DFT results

compound; space group; method; result
AcBi2O4Br; P4/mmm; DFT (r2SCAN); "EFG Vzz (Bi) -15.7 ×10²¹ V/m²; bismuth electric field gradient (EFG) asymmetry parameter 0.00; modulus of the bismuth nuclear quadrupole coupling e²Qq/h 160 MHz; maximum bismuth nuclear quadrupole resonance (NQR) frequency 26.7 MHz; EFG Vzz (Ac) -41.0 ×10²¹ V/m²; actinium electric field gradient (EFG) asymmetry parameter 0.00"
Ba2PdAl3; P63/mmc; DFT (r2SCAN); "EFG Vzz (Ba) 5.23 ×10²¹ V/m²; barium electric field gradient (EFG) asymmetry parameter 0.00; modulus of the barium nuclear quadrupole coupling e²Qq/h 29.9 MHz; maximum barium nuclear quadrupole resonance (NQR) frequency 14.9 MHz; EFG Vzz (Pd) -5.20 ×10²¹ V/m²; palladium electric field gradient (EFG) asymmetry parameter 0.00"
NiRhAl2; Pmma; DFT (r2SCAN); "EFG Vzz (Ni) 0.71 ×10²¹ V/m²; nickel electric field gradient (EFG) asymmetry parameter 0.77; modulus of the nickel nuclear quadrupole coupling e²Qq/h 2.79 MHz; maximum nickel nuclear quadrupole resonance (NQR) frequency 1.52 MHz; EFG Vzz (Rh) 1.27 ×10²¹ V/m²; rhodium electric field gradient (EFG) asymmetry parameter 0.57"
raspite (PbWO4); P21/c; DFT (r2SCAN); "EFG Vzz (Pb) -15.1 ×10²¹ V/m²; lead electric field gradient (EFG) asymmetry parameter 0.57; EFG Vzz (W) -19.1 ×10²¹ V/m²; tungsten electric field gradient (EFG) asymmetry parameter 0.72"